PET-MAD-S 1.6 (machine-learned potential) gives CdZnS$_2$ (space group P$\bar{4}$m2) a unit cell volume (4 atoms) of 89.17 Å³.